Calculated properties

According to SevenNet-0 (machine-learned potential), IrHgTe$_4$ (space group P2/m) has a cell volume V of 177.8 Å³ and a number of atoms in the cell of 6.
At the PBEsol level, RbCl (space group P6$_3$/mmc) shows a cell volume V (Z = 2) of 139.3 Å³.
At the HSE06 level, ordered Sr$_{0.5}$Ca$_{0.5}$PbTe$_{0.5}$Se$_{1.5}$ (space group Pm) shows a cell volume V (8 atoms) of 245.5 Å³ and a volume per atom of 30.69 Å³.
According to PBEsol, TaNbC (space group P3m1) has a cell volume V (3 atoms) of 41.15 Å³.
According to PBE, Mg$_3$Cr$_2$Si (space group Fd-3m) has a cell volume V of 1640 Å³ and a number of atoms in the cell of 96.
According to r2SCAN, Ga3AlSb4 (space group Pmm2) has a cell volume V of 232.4 Å³ and a number of formula units Z of 1.
At the PBE+rVV10L level, Bi2SbTe3 (space group P3m1) shows a cell volume V (12 atoms) of 407.4 Å³.
According to LDA, NiAs$_2$ (space group C2/c) has a cell volume V of 199.3 Å³, a number of atoms in the cell of 12 and a volume per atom of 16.60 Å³.
At the r2SCAN level, Y$_2$ScZn$_6$Al$_6$ (space group Fmmm) shows a cell volume V (Z = 4) of 1067 Å³ and a volume per atom of 17.78 Å³.
According to r2SCAN, Al$_3$Ti$_5$N$_9$H$_2$ (space group R3m) has a cell volume V (hexagonal axes, 57 atoms) of 609.3 Å³.
At the r2SCAN+D3(BJ)-ATM level, HfO$_2$ (space group Pnma) shows a cell volume V (Z = 4) of 138.1 Å³.
According to r2SCAN, CuAu$_{12}$Zn$_3$ (space group P4/mmm) has a cell volume V of 264.3 Å³, a number of atoms in the cell of 16 and a volume per atom of 16.52 Å³.
According to r2SCAN+D3(BJ), Ti$_2$TaP (space group Cmcm) has a cell volume V of 242.6 Å³ and a number of formula units Z of 4.
At the r2SCAN level, Ta$_2$Mn (space group I4/mcm) shows a cell volume V (Z = 4) of 193.7 Å³ and a volume per atom of 16.14 Å³.
At the TM level, Ac$_2$SH$_4$ (space group R-3m) shows a cell volume V (hexagonal axes) of 340.8 Å³ and a number of atoms in the cell of 21.
At the r2SCAN+SOC level, MgScTi$_2$N (space group P4/mmm) shows a cell volume V (Z = 1) of 78.58 Å³.
At the r2SCAN level, ScIr$_3$ (space group P4/mmm) shows a cell volume V of 181.1 Å³ and a number of atoms in the cell of 12.
According to PBEsol, KCaHfNbO$_6$ (space group F-43m) has a cell volume V (Z = 4) of 520.6 Å³.
At the PET-OMat-S (machine-learned potential) level, Fe$_2$Ni (space group I4/mmm) shows a cell volume V (6 atoms) of 68.38 Å³.
At the PET-OMat-S (machine-learned potential) level, Hf4TiMo (space group Amm2) shows a cell volume V of 244.3 Å³, a number of formula units Z of 2 and a volume per atom of 20.36 Å³.
According to r2SCAN, Zr$_7$C$_2$ (space group P3) has a cell volume V of 353.9 Å³, a number of formula units Z of 2 and a volume per atom of 19.66 Å³.
At the PBE level, BaLaAl$_2$Ge$_2$ (space group Pmm2) shows a cell volume V of 156.0 Å³ and a number of atoms in the cell of 6.
According to PBE, TaVRe (space group Imma) has a cell volume V of 190.3 Å³ and a number of formula units Z of 4.
According to r2SCAN, Zr2GeSiS2 (space group P-4m2) has a cell volume V of 104.6 Å³, a number of atoms in the cell of 6 and a volume per atom of 17.43 Å³.
At the r2SCAN level, NbP$_2$O$_7$ (space group P2$_1$) shows a cell volume V (20 atoms) of 282.2 Å³.
According to r2SCAN, L21 Ni$_2$HfGa has a cell volume V (Z = 4) of 218.6 Å³.
According to PET-OMAD-S+D3(BJ) (machine-learned potential), Sb$_2$Se$_3$ (space group Pnma) has a cell volume V of 491.5 Å³ and a number of atoms in the cell of 20.
According to PBEsol, BaPd$_2$P$_2$ (space group P4/mmm) has a cell volume V (5 atoms) of 99.60 Å³ and a volume per atom of 19.92 Å³.
According to r2SCAN, K2Cd2SnTe4 (space group C2/m) has a cell volume V (18 atoms) of 635.8 Å³ and a volume per atom of 35.32 Å³.
According to PET-MAD-S 1.6 (machine-learned potential), NaAgCl$_2$ (space group P4/mmm) has a cell volume V (4 atoms) of 87.25 Å³.
At the MACE-MPA-0 (machine-learned potential) level, Bi$_2$InGaO$_6$ (space group P-3m1) shows a cell volume V of 152.9 Å³, a number of formula units Z of 1 and a volume per atom of 15.29 Å³.
According to optB88-vdW, BiTaO$_4$ (space group C2) has a cell volume V of 186.9 Å³ and a number of atoms in the cell of 12.